First-principles data

DFT-HSE06 run on zincblende Si0.5Ge0.5 (F-43m), fluorine–hydrogen complex (F_i–H_i), ordered alloy (remark: shallow levels aren't counted) finished: only stable charge state = 0 e